tetragonal MoO2 (101) on a trigonal CaI2 (0001) substrate; r²SCAN+rVV10 with HSE06 band edges (remark: this method failed a lab check: a barrier's change between two metals on one substrate); barrier height Φ_Bn: 0.700 eV; barrier height Φ_Bp: 3.58 eV
Y2Zr2O5Se2 (I4/mmm, #139); r²SCAN; ratio of bulk to shear moduli (K/G): 2.33; longitudinal sound velocity: 6.08 km/s; v_t: 3.18 km/s; mean acoustic wave velocity: 3.55 km/s; Debye temperature T_D: 408 K; amorphous limit of the lattice thermal conductivity: 1.0 W/(m·K)
Ti4RhZn (P4/mmm, #123); r²SCAN; average Bader charge of Rh: -1.64 e; average Bader charge of Zn: -1.10 e
Ir2PdZn8 (Cmmm, #65); r²SCAN; formation energy per atom: -0.2 eV/atom
CeScSb (I4/mmm); r²SCAN+rVV10; imaginary part of the dielectric constant due to interband transitions at 3 eV: 12; imaginary part of the dielectric constant due to interband transitions at 5 eV: 7.5
Sc6FeRu5 (Immm); r²SCAN; DOS at E_F: 0.59 per eV per atom
SrAl2Te4 (P4/nbm, #125), biaxial ε_∥ = -2%, (110) plane; r²SCAN; ε_s: 10
La2PtCu (P21/m); r²SCAN; width of the hyperbolic region: 0.00 eV; interband ε_2 averaged over 800–2500 nm: 30
K2SrI4 (C2/m); SCAN (remark: doubtful: it includes the strain energy of another functional's geometry); formation energy per atom: -1.9 eV/atom
Mn3GeN (Cmcm, #63); r²SCAN; absolute value of the nuclear quadrupole coupling constant of nitrogen: 0.471 MHz; highest zero-field quadrupole resonance frequency of the N nuclei: 0.415 MHz
Tl3Bi3NpS8 (R-3m, #166); r²SCAN+rVV10; conduction-band effective mass: 0.24 m₀
Cs2CeAs2O6 (C2/m, #12); r²SCAN + spin-orbit coupling; valence-band spin splitting: 0.00 meV; valence-band spin-splitting coefficient α: 0.00 eV Å; spin splitting of the conduction band: 0.00 meV; spin-splitting coefficient α for conduction electrons: 0.00 eV Å
amorphous O-Si (33.3 at.% Si, balance O), Fe-for-Si substitution (Fe_Si), averaged over sites; HSE (remark: this method missed its lab check; a learned potential made the glass; HSE06 spreads holes too much in silica); unrelaxed charge transition level from E_VBM, -2 → -1 in the -2 geometry: 5.49 eV; vertical transition level (-2 → -1), depth below the conduction band minimum: 2.00 eV
CuAlSeS (Cc, #9); r²SCAN; conduction-band effective mass: 0.21 m₀
NaSrCaHf2TaO9 (Pnma, #62); HSE; cell volume per atom: 13 Å³ per atom
Fe2CoSn (F-43m, #216), dilute Ti impurity; r²SCAN; solution energy of Ti: -1.27 eV; Ti solution enthalpy at saturation: -0.52 eV; ΔV per Ti atom: -3.6 Å³
MnPd6Ag5 (Cmmm, #65); r²SCAN; magnetic moment per atom: 0.0 μB per atom
MnFe9Co2 (P4/mmm, #123), neutral Fe monovacancy (V_Fe) (site 1 of 4), supercell of 24 atoms; r²SCAN; mean outward relaxation of the nearest neighbours around the defect: -0.106 Å; maximum host-atom displacement Δr_max: 0.124 Å
Cs2PdO2 (Immm, #71); HSE; computed energy band gap: 2.5 eV
Sr2RhTaO6 (I4/m, #87), Ta on the Rh site (Ta_Rh), defect formation energy minimized over growth conditions; r²SCAN with HSE06 band edges (remark: further charges may be stable); defect formation energy at the valence band maximum (q = +2): -2.62 eV; defect formation energy at the valence band maximum (q = +1): 0.03 eV
Cu3Ni3Sn2 (Fmmm, #69), biaxial ε_∥ = -3%, (100) plane; r²SCAN; lowest optical-branch frequency at the BZ center (negative for an imaginary mode): 75.41 1/cm
AgIn3As2Se2 (P-4m2); DFT-LDA; cell volume per atom: 27 Å³ per atom
Na2PbRh2O6 (C2/m, #12); r²SCAN shifted to the HSE06 gap; computed absorption onset relative to the band gap: 0.41 eV; direct-transition absorption onset at α = 10 × 10⁴ cm⁻¹: 2.82 eV; 589 nm absorption coefficient due to k-conserving transitions: 0.00 per μm; ideal PCE at 0.5 μm absorber thickness (direct transitions only): 7.5 %
La3GaSb (P2_1/m, #11); r²SCAN+rVV10; V_zz(Ga): -4.14 ×10²¹ V/m²; EFG asymmetry (Ga): 0.86; absolute value of the nuclear quadrupole coupling constant of gallium: 17.1 MHz; highest zero-field quadrupole resonance frequency of the Ga nuclei: 9.57 MHz; V_zz(Sb): -2.94 ×10²¹ V/m²; EFG asymmetry (Sb): 0.93